NaBS₂ (R3̄c, rhombohedral), Be_B defect, in the growth that favours it most by r2SCAN with HSE06 band edges → formation energy in the +1 charge state with the Fermi level at the valence band maximum 0.63 eV, formation energy in the 0 charge state with the Fermi level at the valence band maximum 1.16 eV, formation energy in the -1 charge state with the Fermi level at the valence band maximum 2.06 eV
Ti₆MoRu₅ (Immm, orthorhombic) by DFT-r2SCAN → real dielectric function ε1(633 nm) 21, ε2 at 633 nm 42
ZnSiO₃ (R32, rhombohedral), -1% biaxial strain in the (0001) plane by DFT-PBEsol → perpendicular strain ε⊥ along the (0001) normal 0.569 %
Si3W2C2N3 (R3m), at 16 GPa by r2SCAN+rVV10 → theoretical band gap Eg 0.00 eV
BaCu(CO₃)F₂ (Pbcm, orthorhombic) by DFT-r2SCAN → average volume of barium atoms by Bader partitioning 22.8 Å³, average volume of copper atoms by Bader partitioning 9.5 Å³, average volume of carbon atoms by Bader partitioning 2.8 Å³, average volume of oxygen atoms by Bader partitioning 12.5 Å³, average volume of fluorine atoms by Bader partitioning 13.6 Å³
InWO₄ (P3̄m1, trigonal) by DFT-r2SCAN → rigidity modulus 17 GPa, modulus of elasticity in tension 45 GPa
Cd₂ZnSe₂S (Cmc2₁, orthorhombic) by DFT-HSE06 → theoretical band gap Eg 1.96 eV
CuMnCrS4 (Imma) by DFT-r2SCAN → spontaneous magnetization 0.59 T, spin polarization at the Fermi level 97 %
NaMnInF₆ (P4₂nm, tetragonal) by r2SCAN+U → theoretical band gap Eg 3.10 eV
InAl₃N₄ (Cm, monoclinic), n-type conduction by HSE06 with spin–orbit coupling → Seebeck coefficient at 900 K and a carrier concentration of 1e+18 cm⁻³ -467 μV/K, Seebeck coefficient at 900 K and a carrier concentration of 1e+19 cm⁻³ -273 μV/K, Seebeck coefficient at 900 K and a carrier concentration of 1e+20 cm⁻³ -108 μV/K
tetragonal CsAgO(101) on monoclinic B₄C(010) by r2SCAN+rVV10 with HSE06 band edges → valence-band edge of CsAgO above that of B₄C -0.467 eV, conduction-band edge of CsAgO above that of B₄C -1.52 eV
Y2TeSe (R3m), Br substituting for Se, 1 in 7 by DFT-PBEsol (remark: doubtful) → average DOS within approximately ±0.4 eV of the Fermi level 0.436 states/eV per atom
SrCaZnSbP (Cmc2₁, orthorhombic) by r2SCAN+rVV10 (remark: without LO-TO splitting) → highest phonon wavenumber at q = 0 (without LO–TO splitting) 321 cm-1
Nb₂W₃Mo₂ (R3̄m, rhombohedral) by DFT-r2SCAN → phonon cutoff energy 33 meV
PtAg (Pmmn) by DFT-r2SCAN → V/N 16.2 Å³/atom
TlSbTeO₆ (P312, trigonal) by DFT-HSE06 → lowest optical phonon frequency at Γ (imaginary shown as negative) 41.51 cm-1
Ni₂Ga₂Al (P3̄m1, trigonal), -1% biaxial strain in the (0001) plane by DFT-r2SCAN → perpendicular strain ε⊥ along the (0001) normal 0.407 %
1T-PdTe₂(0001) on top of rhombohedral Bi₂Te₃(0001) by r2SCAN+rVV10 → shortest nearest-neighbor distance across the interface 3.56 Å
CsDy2CuS4 (Cmcm) by DFT-r2SCAN (remark: 4f levels left out) → distance to the convex hull 0.0 meV per atom, mass per unit volume 5.57 g/cm3
CsTlPu₂Cl₈ (P2/m, monoclinic) by r2SCAN+rVV10 → enthalpy of formation -2.19 eV atom⁻¹
Rb2Pt3S4 (Fmmm) by r2SCAN and r2SCAN+rVV10 → largest ωLO among the polar modes 316 cm-1
SrGe₂ (P3̄m1, trigonal), n-type conduction by HSE06 with spin–orbit coupling → Seebeck coefficient at 600 K and a carrier concentration of 1e+18 cm⁻³ -33 μV/K, Seebeck coefficient at 600 K and a carrier concentration of 1e+19 cm⁻³ -34 μV/K, Seebeck coefficient at 600 K and a carrier concentration of 1e+20 cm⁻³ -40 μV/K, Seebeck coefficient at 600 K and a carrier concentration of 1e+21 cm⁻³ -50 μV/K
SnGeSeTe (P2₁/m, monoclinic), -1% uniaxial strain along [010] by r2SCAN+rVV10 → strain energy per atom 0.469 meV per atom, uniaxial stress (+ tensile, − compressive) -0.531 GPa
MgFeP₄O₁₂ (C2/c, monoclinic) by r2SCAN+U → Mg root mean square displacement (1D RMSD) at 298 K 0.081 Å, Fe root mean square displacement (1D RMSD) at 298 K 0.078 Å, P root mean square displacement (1D RMSD) at 298 K 0.074 Å, O root mean square displacement (1D RMSD) at 298 K 0.103 Å